Simulation summary

Q: What does r2SCAN+rVV10 give for Ca2HgAs2 (Cmc21)?
A: The hull distance is 0.0 meV/atom, the cohesive energy is 3.29 eV per atom, the D<sub>calc</sub> is 5.74 g cm⁻³ and the formation enthalpy with spin-orbit coupling is -1.050 eV per atom.

Task: estimate the r2SCAN result for Mo<sub>4</sub>GaSe<sub>4</sub>S<sub>4</sub> (F-43m, no. 216).
Answer: site-resolved magnetic moment (Mo) 0.17 Bohr magnetons

Task: estimate the r2SCAN result for NiFe<sub>3</sub>Nb<sub>2</sub> (P6<sub>3</sub>/mmc, no. 194).
Answer: net magnetic moment μ 0.00 Bohr magnetons per atom

Task: estimate the r2SCAN result for ordered SnSe<sub>1.5</sub>S<sub>0.5</sub> (C2, no. 5).
Answer: one-third of the trace of the high-frequency dielectric tensor 5.934 and long-wavelength refractive index n<sub>∞</sub> averaged over polarisation directions 2.436

Task: estimate the HSE06 + SOC result for CdIn2GeAs4 (I-42m).
Answer: intrinsic thermopower at 300 K with a scattering rate proportional to the density of states -727 uV/K, intrinsic thermopower at 600 K with a scattering rate proportional to the density of states -344 uV/K and intrinsic thermopower at 900 K with a scattering rate proportional to the density of states -217 uV/K

Task: estimate the r2SCAN result for Cr<sub>2</sub>AgKO<sub>7</sub> (Pnma, no. 62) (remark: elastically unstable).
Answer: elastic tensor component C<sub>11</sub> 46.8 GPa, elastic tensor component C<sub>12</sub> 28.1 GPa, elastic tensor component C<sub>13</sub> 15.7 GPa, elastic tensor component C<sub>22</sub> 76.4 GPa, elastic tensor component C<sub>23</sub> 17.9 GPa and elastic tensor component C<sub>33</sub> 39.6 GPa

Task: estimate the r2SCAN result for the (110) Co<sub>3</sub>Mn<sub>5</sub> surface (Cmmm, no. 65) (top layer a half-occupied layer of Mn, then Co).
Answer: shift of the outer Mn atoms toward the vacuum, relative to the slab midplane -0.09 angstrom

Task: estimate the r2SCAN+U result for MnK<sub>4</sub>O<sub>4</sub> (P-1, no. 2).
Answer: Weiss temperature 2.9 K

Q: What does HSE06+D3 give for Ga12OS11 (P321)?
A: The average volume per atom is 20.3 Å³/atom.

Task: estimate the r2SCAN result for CaSr<sub>2</sub>P<sub>2</sub> (Cmc2<sub>1</sub>, no. 36).
Answer: powder d<sub>eff</sub> 4.53 pm/V, maximum SHG coefficient d for parallel pump and harmonic polarizations 6.45 pm/V and Miller's delta 0.029 pm/V

Task: estimate the r2SCAN result for Sc3MgRh4 (R-3m).
Answer: elastic tensor component C<sub>11</sub> 228 GPa, elastic tensor component C<sub>12</sub> 101 GPa, elastic tensor component C<sub>13</sub> 105 GPa, elastic tensor component C<sub>33</sub> 223 GPa, elastic tensor component C<sub>44</sub> 68.9 GPa and elastic tensor component C<sub>14</sub> 6.5 GPa

Task: estimate the r2SCAN result for Zr on Si's site next to interstitial O in alpha-quartz SiO2 (P3221).
Answer: (2+/+) double donor level above the valence band 0.12 eV, (+/0) donor level above the valence band 0.69 eV, acceptor ionization energy (0/-) 2.67 eV and (-/2-) double acceptor level above the valence band 3.46 eV

Q: What does PET-OMat-S (machine-learned potential) give for MoIr3 (P63/mmc) (-0.75% biaxial strain in the (0001) plane) (remark: without LO-TO splitting)?
A: The highest-frequency Γ mode without LO–TO splitting is 228 1/cm.

Q: What does r2SCAN give for the (101) surface of LiHg2Cd4Ga (I4/mcm)?
A: The workfunction is 3.83 eV.

Task: estimate the r2SCAN result for In<sub>4</sub>Au<sub>3</sub>RhBa<sub>2</sub> (P-4m2, no. 115).
Answer: D<sub>calc</sub> 9.24 g cm⁻³

Task: estimate the r2SCAN+rVV10 with HSE06 band edges result for a film of W(110) on HfSiO<sub>4</sub>(101) (zircon structure).
Answer: Schottky barrier height for electrons 2.94 eV